formula  symmetry  method  result
BaV2F12  C2  r²SCAN+SOC  spin splitting of the valence band 2 meV; spin-splitting energy ΔE (CB) 2 meV
NaSeTeY  R3m  r²SCAN+SOC  spin splitting of the valence band 0.00 meV; spin-splitting energy ΔE (CB) 0.00 meV
CdCl3H3O  Pnma  r²SCAN+SOC  spin splitting of the valence band 0.00 meV; valence-band spin-splitting constant 0.00 eV Å; spin-splitting energy ΔE (CB) 0.00 meV; k-linear conduction-band spin-splitting coefficient 0.00 eV Å
Ag2BiCl6Cs  R3  r²SCAN+SOC  spin splitting of the valence band 42 meV; spin-splitting energy ΔE (CB) 25 meV
CuLi5O2S  P4/mmm  r²SCAN+SOC  spin splitting of the valence band 0.00 meV; valence-band spin-splitting constant 0.00 eV Å; spin-splitting energy ΔE (CB) 0.00 meV; k-linear conduction-band spin-splitting coefficient 0.00 eV Å
C8H7CuIN3  P-1  r²SCAN+SOC  spin splitting of the valence band 0.00 meV; valence-band spin-splitting constant 0.00 eV Å; spin-splitting energy ΔE (CB) 0.00 meV; k-linear conduction-band spin-splitting coefficient 0.00 eV Å
IO8S2Tl  C2/m  r²SCAN+SOC  spin splitting of the valence band 0.00 meV; valence-band spin-splitting constant 0.00 eV Å; spin-splitting energy ΔE (CB) 0.00 meV; k-linear conduction-band spin-splitting coefficient 0.00 eV Å
CsF3Rb2  Immm  r²SCAN+SOC  spin splitting of the valence band 0.00 meV; valence-band spin-splitting constant 0.00 eV Å; spin-splitting energy ΔE (CB) 0.00 meV; k-linear conduction-band spin-splitting coefficient 0.00 eV Å
Li2PbThCl8  P-1  r²SCAN+SOC  spin splitting of the valence band 0.00 meV; valence-band spin-splitting constant 0.00 eV Å; spin-splitting energy ΔE (CB) 0.00 meV; k-linear conduction-band spin-splitting coefficient 0.00 eV Å
MgS14Sn2Y6  P3  r²SCAN+SOC  spin splitting of the valence band 37 meV; spin-splitting energy ΔE (CB) 1 meV
Ca3CdSe4  P4/mmm  r²SCAN+SOC  spin splitting of the valence band 0.00 meV; valence-band spin-splitting constant 0.00 eV Å; spin-splitting energy ΔE (CB) 0.00 meV; k-linear conduction-band spin-splitting coefficient 0.00 eV Å
Rb2BeO2  P21/c  r²SCAN+SOC  spin splitting of the valence band 0.00 meV; valence-band spin-splitting constant 0.00 eV Å; spin-splitting energy ΔE (CB) 0.00 meV; k-linear conduction-band spin-splitting coefficient 0.00 eV Å
As2In2Sr  P63/mmc  r²SCAN+SOC  spin splitting of the valence band 0.00 meV; valence-band spin-splitting constant 0.00 eV Å; spin-splitting energy ΔE (CB) 0.00 meV; k-linear conduction-band spin-splitting coefficient 0.00 eV Å
AgCuO2  P21/c  r²SCAN+SOC  spin splitting of the valence band 0.00 meV; valence-band spin-splitting constant 0.00 eV Å; spin-splitting energy ΔE (CB) 0.00 meV; k-linear conduction-band spin-splitting coefficient 0.00 eV Å
C28H28Cl2Sn2  P-1  r²SCAN+SOC  spin splitting of the valence band 0.00 meV; valence-band spin-splitting constant 0.00 eV Å; spin-splitting energy ΔE (CB) 0.00 meV; k-linear conduction-band spin-splitting coefficient 0.00 eV Å
CeK2Se4Sr  P2/m  r²SCAN+SOC  spin splitting of the valence band 0.00 meV; valence-band spin-splitting constant 0.00 eV Å; spin-splitting energy ΔE (CB) 0.00 meV; k-linear conduction-band spin-splitting coefficient 0.00 eV Å